| formula | space group | system | theory | remark | result |
|---|---|---|---|---|---|
| Ag₂GePbS₄ | Ama2 | - | r2SCAN | - | quadrupole coupling size (Ge) 7.23 MHz; highest NQR line (Ge) 1.13 MHz |
| magnesium copper tin germanide Mg₂Cu₂SnGe | P-4m2 | - | r2SCAN | - | contrast of the reflectance between polarisations at 633 nm 2 points; redness a* less yellowness b* 71 |
| formic acid (CH₂O₂) | Pna2₁ | - | r2SCAN+rVV10 | - | elastic constant (C11) 30.3 GPa; elastic constant (C12) 3.2 GPa; elastic constant (C13) 6.0 GPa; elastic constant (C22) 20.8 GPa; elastic constant (C23) 12.5 GPa; elastic constant (C33) 31.3 GPa |
| lanthanum molybdenum oxide La₇Mo₇O₃₀ | R-3 | - | r2SCAN+U | - | thermal expansion at 300 K (a) 7.9 ppm/K; thermal expansion at 300 K (b) 7.9 ppm/K; thermal expansion at 300 K (c) 8.8 ppm/K |
| titanium vanadium oxide TiVO₃ | R3c | - | r2SCAN+U | - | highest phonon frequency 648 cm-1; mean phonon frequency 372 cm-1; Debye temperature of the mean phonon frequency 715 K; widest phonon gap 19 cm-1; zero point energy 69.3 meV/atom; isochoric specific heat at 298 K 0.643 J/(g K) |
| magnesium aluminum selenide MgAl₂Se₄ | I-42m | - | r2SCAN+rVV10 | - | nearest neighbours (Al–Se) 2.41 Å; nearest neighbours (Mg–Se) 2.56 Å |
| potassium silver zinc fluoride K₃AgZn₂F₉ | P-3m1 | - | r2SCAN | - | magnetisation 0.055 T; spin polarisation at Fermi level -100 % |
| HgSn3SbP | P21/m | - | r2SCAN+rVV10 | - | elastic constant (C44) 4.6 GPa; elastic constant (C55) 31.1 GPa; elastic constant (C66) 14.2 GPa; elastic constant (C15) 9.0 GPa; elastic constant (C25) -6.7 GPa; elastic constant (C35) 5.3 GPa |
| AgPSe3F6 | C2/m | - | r2SCAN+rVV10 | - | mean Bader charge (Ag) 0.55 e; mean Bader charge (P) 3.99 e; mean Bader charge (Se) 0.14 e; mean Bader charge (F) -0.83 e |
| Hf2ZrSe6 | C2/m | - | r2SCAN + SOC | The undoped crystal's own electrons and holes change the coefficient by 10 μV/K or more up to 10¹⁸ per cm³ at 600 K and up to 10¹⁹ at 900 K, and the second set's often at heavier doping and lower temperature too. Those values hang on the gap, and on giving electrons and holes the same relaxation time. r2SCAN usually makes a gap too narrow. HSE06 gives these bands a gap of 0.77 eV | undoped Seebeck coefficient (third, 300 K) -561 μV/K; undoped Seebeck coefficient (third, 600 K) -174 μV/K; undoped Seebeck coefficient (third, 900 K) -36 μV/K |
| Mo₂Ru₄AgAl intermetallic | R-3m | - | HSE06 | - | lowest optical phonon at the zone centre (negative if imaginary) 132.9 cm⁻¹ |
| ZnBr2·2H2O | Immm | - | r2SCAN+rVV10 | - | energy above hull 1 meV/atom; cohesive energy 3.24 eV/atom; density 3.20 g/cm³ |
| titanium iron germanide TiFeGe | Pnma | - | r2SCAN | - | theoretical band gap 0.00 eV |
| AsSY | Pnma | - | r2SCAN | - | states at the Fermi level 0.005 per eV per atom |
| NaGeSbO5 | C2/c | at 300 K | r2SCAN | - | cubic forces at classical thermal displacements percent of harmonic 15; four phonon percent of heat carrying phonons scattering 21; tunnelling percent of conductivity 12 |
| Cu2Pb3Se3Te2 | R-3m | - | PBEsol | - | volume 24.4 Å³ per atom |